Calculated properties

Task: estimate the hybrid DFT (HSE06) result for Li2CdGeTe4 [I-42m, no. 121].
Answer: lattice thermal conductivity in its best direction at 300 K by the Boltzmann equation in HSE06 4.32 W/(m K) and rise in the lattice thermal conductivity in HSE06 at 300 K with one isotope of each element 2.34 %